{"formula": "B1 O3 P1 Pb3", "sg": "P63/mmc, #194", "xc": "r2SCAN+rVV10", "unit cell volume [Å³]": 287.3, "number of atoms in the cell": 16}
{"formula": "vanadium niobium tungsten carbide VNbW2C2", "sg": "Pm, #6", "xc": "SevenNet-0 (machine-learned potential)", "volume of the unit cell (6 atoms) [Å³]": 76.02, "volume per atom [Å³]": 12.67}
{"formula": "Y-Ir-Cu compound Y2Ir2Cu", "sg": "Immm, #71", "xc": "r2SCAN", "unit-cell volume (Z = 2) [Å³]": 195.0}
{"formula": "Bi4 Ge1 Te7", "sg": "P-3m1, #164", "xc": "rev-vdW-DF2", "unit cell volume (12 atoms) [Å³]": 400.2}
{"formula": "tetragonal perovskite CsSrCl3", "xc": "PBEsol", "unit cell volume (Z = 2) [Å³]": 342.7, "volume per atom [Å³]": 34.27}
{"formula": "cobalt silicide Co2Si", "sg": "P-62m, #189", "xc": "BEEF-vdW", "cell volume (9 atoms) [Å³]": 102.0}
{"formula": "Ba-Ir-Sn compound BaIr2Sn2", "sg": "Fddd, #70", "xc": "PET-OMAD-S (machine-learned potential)", "unit cell volume [Å³]": 976.8, "number of formula units Z": 8, "volume per atom [Å³]": 24.42}
{"formula": "Hf-Rh-Ni compound HfRh2Ni", "sg": "P4/mmm, #123", "xc": "PBEsol", "conventional cell volume (Z = 1) [Å³]": 56.27}
{"formula": "Li6 O16 Ti1 W1", "sg": "C2/m, #12", "xc": "r2SCAN", "cell volume [Å³]": 439.2, "number of atoms in the cell": 48}
{"formula": "MoSiC2", "sg": "P-4m2", "xc": "r2SCAN", "volume of the unit cell [Å³]": 46.99, "number of atoms in the cell": 4}
{"formula": "Al1 Ba1 F1 O4 Sr2", "sg": "I4/mcm, #140", "xc": "r2SCAN", "unit-cell volume [Å³]": 533.9, "number of atoms in the cell": 36}
{"formula": "lutetium tantalum oxide LuTaO4", "sg": "Cmmm, #65", "xc": "r2SCAN", "cell volume (12 atoms) [Å³]": 154.4}
{"formula": "cesium scandium fluoride CsScF4", "sg": "P-62m, #189", "xc": "r2SCAN", "unit cell volume (Z = 3) [Å³]": 343.4}
{"formula": "Ca2In4Si3Ge", "sg": "Cm", "xc": "r2SCAN", "unit cell volume [Å³]": 491.2, "number of formula units Z": 2}
{"formula": "B1 K1 S4 Si1", "sg": "I-4, #82", "xc": "PBEsol", "cell volume V [Å³]": 307.8, "number of atoms in the cell": 14}
{"formula": "Ir-Au-Zn compound Ir2AuZn3", "sg": "P4/mmm, #123", "xc": "HSEsol", "cell volume (6 atoms) [Å³]": 83.21}
{"formula": "Ca1 O1 S1 Zn1", "sg": "P63mc, #186", "xc": "vdW-DF-cx", "volume of the conventional unit cell [Å³]": 136.4, "number of formula units Z": 2}
{"formula": "lithium strontium beryllium nitride LiSr2Be2N3", "sg": "Immm, #71", "xc": "r2SCAN+rVV10", "cell volume [Å³]": 233.1, "number of atoms in the cell": 16, "volume per atom [Å³]": 14.57}
{"formula": "hexagonal diamond Si", "sg": "P63/mmc, #194", "xc": "rSCAN", "cell volume (4 atoms) [Å³]": 80.53}
{"formula": "Fe-Co-Pd compound Fe2CoPd", "sg": "Amm2, #38", "xc": "PBE", "conventional cell volume [Å³]": 305.4, "number of atoms in the cell": 24, "volume per atom [Å³]": 12.73}
{"formula": "strontium yttrium nickel oxide Sr2YNi3O8", "sg": "P4/mmm, #123", "xc": "PBE+U", "unit cell volume (Z = 1) [Å³]": 170.0}
{"formula": "Pr2CrNiO6", "sg": "P21/c", "xc": "PBE+U", "unit-cell volume (Z = 2) [Å³]": 240.2}
{"formula": "Li10Zn2O7", "sg": "Amm2", "xc": "r2SCAN", "unit cell volume [Å³]": 346.6, "number of formula units Z": 2}
{"formula": "calcium lead phosphide Ca2PbP2", "sg": "P-4m2, #115", "xc": "LDA", "cell volume (Z = 1) [Å³]": 124.2}
{"formula": "Cu3 Ge1 O5", "sg": "P2/m, #10", "xc": "r2SCAN", "volume of the unit cell (Z = 4) [Å³]": 368.3}
{"formula": "radium gallium bromide RaGa2Br6", "sg": "R3, #146", "xc": "r2SCAN+D3(BJ)", "volume of the conventional unit cell (hexagonal axes) [Å³]": 998.1, "number of atoms in the cell": 27}
{"formula": "copper tin antimonide CuSnSb2", "sg": "I-42d, #122", "xc": "r2SCAN+rVV10", "cell volume [Å³]": 465.4, "number of atoms in the cell": 16, "volume per atom [Å³]": 29.09}
{"formula": "wurtzite GaP", "sg": "P63mc", "xc": "r2SCAN", "volume of the conventional unit cell [Å³]": 81.01, "number of formula units Z": 2, "volume per atom [Å³]": 20.25}
{"formula": "Zr-Fe-Co-Zn compound Zr8FeCoZn2", "sg": "I4/mmm, #139", "xc": "HSE06", "remark": "doubtful", "cell volume V (Z = 2) [Å³]": 473.6, "volume per atom [Å³]": 19.73}
{"formula": "O4 Si1 Ti1", "sg": "Cmmm, #65", "xc": "PET-OMAD-S (machine-learned potential)", "conventional cell volume [Å³]": 109.0, "number of formula units Z": 2}
{"formula": "VFe14Ge", "sg": "Cmmm", "xc": "r2SCAN", "unit cell volume (Z = 2) [Å³]": 381.1, "volume per atom [Å³]": 11.91}
{"formula": "iron aluminum boride Fe2AlB2", "sg": "Cmmm, #65", "xc": "PBE", "volume of the unit cell [Å³]": 91.63, "number of formula units Z": 2, "volume per atom [Å³]": 9.163}